First-principles data

compound, symmetry, functional, result
Ag10Au2In3Bi, Pmmm, r2SCAN, cell volume 303.1 Å³; number of atoms in the cell 16; volume per atom 18.94 Å³
Rh2Al3, P-3m1, r2SCAN, cell volume 76.35 Å³; number of atoms in the cell 5
Rb2NbPdS4, Fddd, r2SCAN+rVV10, cell volume (Z = 8) 1747 Å³
Sb3AsI12Br8Cl24, P1, rev-vdW-DF2, cell volume (48 atoms) 1596 Å³
ordered In0.25Ga0.5Al0.25Sb, Pm, PBEsol, cell volume 241.3 Å³; number of atoms in the cell 8
HgCdS2, R-3m, r2SCAN+rVV10, cell volume (hexagonal axes) 311.4 Å³; number of formula units Z 3
Ni3O2(BO3), P2/m, r2SCAN+U, cell volume 164.2 Å³; number of formula units Z 2
Mo5CrN6, C2/m, PET-OMat-S (machine-learned potential), cell volume (Z = 2) 237.8 Å³
Cu12OTe8, F-43m, r2SCAN, cell volume 1830 Å³; number of atoms in the cell 84
BaAgGaSn2, I4mm, r2SCAN, cell volume 266.4 Å³; number of formula units Z 2
Cu3Hf3S8, R-3m, r2SCAN, "cell volume (hexagonal axes, 42 atoms) 815.6 Å³"
Sn3Si5, Cmm2, GFN1-xTB (tight binding), cell volume 392.9 Å³; number of formula units Z 2
kesterite Cu2ZnGeS4, I-4, r2SCAN, cell volume (16 atoms) 296.8 Å³; volume per atom 18.55 Å³
Ba6Ga5N, R-3c, r2SCAN, "cell volume (hexagonal axes, 72 atoms) 2269 Å³; volume per atom 31.52 Å³"
V4AuGa, Cmmm, MACE-MPA-0 (machine-learned potential), cell volume (Z = 2) 175.2 Å³; volume per atom 14.60 Å³
thortveitite-type In2Ge2O7, C2/m, r2SCAN, cell volume 286.9 Å³; number of atoms in the cell 22